| Formula | Symmetry | System | Functional | Remark | Result |
|---|---|---|---|---|---|
| PdSb₂O₆ | #136 | at 600 K | r2SCAN meta-GGA | - | cutoff frequency for 50% of the phonon heat transport in 100 nm grains 105 cm⁻¹; cutoff frequency for 90% of the phonon heat transport in 100 nm grains 208 cm⁻¹ |
| CsCoPu₂S₄ | #63 | - | r2SCAN meta-GGA | - | Co–S nearest-neighbor distance 2.32 angstrom; Pu–S nearest-neighbor distance 2.77 angstrom; Cs–S nearest-neighbor distance 3.41 angstrom |
| C₁₆H₂₀CuN₄O₆ | #2 | - | r²SCAN+rVV10 | - | C24 1.3 GPa; C25 -5.4 GPa; C26 5.3 GPa; C34 12.4 GPa; C35 -33.7 GPa; C36 -8.1 GPa |
| Ga in place of Ge at the interface of PtGe2(100) on Ge(001) | - | 0.78×10¹⁴ per cm² | r2SCAN meta-GGA | the Fermi level reaches a band edge; an idealized interface; this method failed its lab check | change in the conduction-band Schottky barrier with dopant segregation (doped − undoped) 0.00 eV |